Simulation summary

Calculations on hexagonal diamond Si [P63/mmc] (+0.5% uniaxial strain along [0001]) with WC yield an energy relative to the unstrained cell of 0.308 meV/atom and a uniaxial stress, positive in tension of 0.963 GPa. With SevenNet-l3i5 (machine-learned potential), we obtain for 2H-SiC (+2.4% uniaxial deformation along [1-100]) an energy relative to the unstrained cell of 6.087 meV/atom and a uniaxial stress, positive in tension of 7.811 GPa. Calculations on HRhS2 [Pmn21] (+1.6% biaxial strain in the (010) plane) with r²SCAN+D3(BJ) yield an energy relative to the unstrained cell of 4.439 meV/atom and a mean in-plane stress, positive in tension of 2.867 GPa. Calculations on zinc-blende ZnSe [F-43m, no. 216] (+0.75% uniaxial deformation along [110]) with mBEEF yield an energy relative to the unstrained cell of -1.299 meV/atom and a uniaxial stress, positive in tension of 0.050 GPa. With SevenNet-l3i5 (machine-learned potential), we obtain for monoclinic Na4GaCl5 [C2/m, no. 12] (+1% (001) biaxial strain) an energy relative to the unstrained cell of 0.648 meV/atom and a mean in-plane stress, positive in tension of 0.422 GPa. Calculations on Cu2AlBSe4 [I-4] (-1.5% uniaxial strain along [001]) with GGA-PBEsol yield an energy relative to the unstrained cell of 0.904 meV/atom and a uniaxial stress, positive in tension of -1.006 GPa. Calculations on Al2B6N5P3 [P3m1] (-3% biaxial strain in the (0001) plane) with GFN1-xTB (tight binding) yield an energy relative to the unstrained cell of 21.35 meV/atom and a mean in-plane stress, positive in tension of -11.69 GPa. With SevenNet-l3i5 (machine-learned potential), we obtain for monoclinic Al2Ga2S5Se [C2, no. 5] ((001) plane strained biaxially by +1.5%, remaining dimensions unchanged) an energy relative to the unstrained cell of 5.423 meV/atom and a mean in-plane stress, positive in tension of 2.982 GPa. Calculations on CsBi4Te6 [C2/m] (-1% biaxial strain in the (100) plane) with PET-OMAD-S (machine-learned potential) yield an energy relative to the unstrained cell of 1.399 meV/atom and a mean in-plane stress, positive in tension of -0.611 GPa. Calculations on wurtz-stannite Cu2ZnGeSe4 (-1.6% (100) biaxial strain) with GGA-PBEsol yield an energy relative to the unstrained cell of 4.289 meV/atom and a mean in-plane stress, positive in tension of -1.938 GPa. Calculations on tetragonal Cd2SnSiP4 [I-4, no. 82] (+1.2% (110) biaxial strain) with PET-OMat-S (machine-learned potential) yield an energy relative to the unstrained cell of 2.639 meV/atom and a mean in-plane stress, positive in tension of 1.448 GPa. Calculations on tetragonal Ti6Ga2C [P4/mmm, no. 123] (+1% uniaxial deformation along [001]) with PET-MAD-S 1.6 (machine-learned potential) yield an energy relative to the unstrained cell of 0.380 meV/atom and a uniaxial stress, positive in tension of 0.832 GPa. Calculations on orthorhombic B5N3PAs [Imm2, no. 44] (+4.5% (100) biaxial strain) with r²SCAN yield an energy relative to the unstrained cell of 59.37 meV/atom and a mean in-plane stress, positive in tension of 23.60 GPa. Calculations on trigonal Ba2SrFe3O9 [P-3m1, no. 164] ([11-20], [1-100] shear strain component = +0.75%) with SevenNet-0 (machine-learned potential) yield an energy relative to the unstrained cell of 0.113 meV/atom and a shear stress of 0.387 GPa. Calculations on rock-salt YN [Fm-3m] (-1.5% uniaxial strain along [001]) with r²SCAN yield an energy relative to the unstrained cell of 3.288 meV/atom and a uniaxial stress, positive in tension of -4.920 GPa. With PET-MAD-S 1.6 (machine-learned potential), we obtain for face-centered cubic Au (-3% uniaxial deformation along [001]) an energy relative to the unstrained cell of 2.057 meV/atom and a uniaxial stress, positive in tension of -1.094 GPa. With rVV10, we obtain for trigonal Ge3Ga3Sb3SeS2 [P31m, no. 157] (+1% uniaxial deformation along [11-20]) an energy relative to the unstrained cell of 0.514 meV/atom and a uniaxial stress, positive in tension of 0.605 GPa. With GGA-PBEsol, we obtain for tetragonal TiSiC2 [P-4m2, no. 115] (+0.8% uniaxial deformation along [100]) an energy relative to the unstrained cell of 0.656 meV/atom and a uniaxial stress, positive in tension of 2.289 GPa. With GGA-PBEsol, we obtain for stannite-type Cu2HgSnSe4 (+1.5% uniaxial deformation along [110]) an energy relative to the unstrained cell of 1.020 meV/atom and a uniaxial stress, positive in tension of 0.888 GPa. Calculations on double perovskite Ba2HoSbO6 (-4.5% (001) biaxial strain) with PET-OMat-S (machine-learned potential) (remark: not the ground state) yield an energy relative to the unstrained cell of 65.77 meV/atom and a mean in-plane stress, positive in tension of -16.87 GPa. With GGA-PBEsol, we obtain for tetragonal Li2BaTiO4 [I-42m, no. 121] (+0.75% uniaxial deformation along [001]) an energy relative to the unstrained cell of 0.212 meV/atom and a uniaxial stress, positive in tension of 0.686 GPa. Calculations on monoclinic Cd2Hg3S2Se3 [Cm, no. 8] ((100) plane strained biaxially by -3.6%, remaining dimensions unchanged) with MACE-MPA-0 (machine-learned potential) yield an energy relative to the unstrained cell of 24.37 meV/atom and a mean in-plane stress, positive in tension of -4.026 GPa. Calculations on tetragonal TiNb2Mn3 [P4/mmm, no. 123] (+0.5% uniaxial deformation along [100]) with SevenNet-l3i5 (machine-learned potential) yield an energy relative to the unstrained cell of 0.162 meV/atom and a uniaxial stress, positive in tension of 0.753 GPa. Calculations on orthorhombic SnZn4Se5 [Imm2, no. 44] (-0.5% (001) biaxial strain) with r²SCAN yield an energy relative to the unstrained cell of 0.213 meV/atom and a mean in-plane stress, positive in tension of -0.276 GPa. Calculations on tetragonal SnSi5 [I-4m2, no. 119] (+1.2% uniaxial deformation along [110]) with GGA-PBEsol yield an energy relative to the unstrained cell of 0.997 meV/atom and a uniaxial stress, positive in tension of 1.221 GPa. With GGA-PBEsol, we obtain for β-BaZrF6 (+1.5% (001) biaxial strain) an energy relative to the unstrained cell of 2.511 meV/atom and a mean in-plane stress, positive in tension of 1.814 GPa. Calculations on face-centered cubic Ag (+3% (111) biaxial strain) with EAM (force field) yield an energy relative to the unstrained cell of 16.23 meV/atom and a mean in-plane stress, positive in tension of 4.647 GPa. With PET-OMat-S (machine-learned potential), we obtain for hexagonal Ti6Al3C2N [P6_322, no. 182] (+1.5% (0001) biaxial strain) an energy relative to the unstrained cell of 5.958 meV/atom and a mean in-plane stress, positive in tension of 4.535 GPa. Calculations on rhombohedral Si5CGe4 [R3m, no. 160] ([0001] axis strained by -3%, remaining dimensions unchanged) with SevenNet-l3i5 (machine-learned potential) yield an energy relative to the unstrained cell of 10.36 meV/atom and a uniaxial stress, positive in tension of -5.745 GPa. Calculations on cubic Ba3SrO4 [Pm-3m, no. 221] ([110], [001] shear strain component = +1.5%) with GGA-PBEsol yield an energy relative to the unstrained cell of 0.529 meV/atom and a shear stress of 0.566 GPa. Calculations on trigonal TiSn3SSe7 [P3m1, no. 156] (-1.5% (0001) biaxial strain) with PET-MAD-S 1.6+D3(BJ) (machine-learned potential) yield an energy relative to the unstrained cell of 4.896 meV/atom and a mean in-plane stress, positive in tension of -2.162 GPa. Calculations on tetragonal Co4PtNi4 [I4/mmm, no. 139] (+1.2% uniaxial deformation along [100]) with EAM (force field) yield an energy relative to the unstrained cell of 0.872 meV/atom and a uniaxial stress, positive in tension of 2.010 GPa.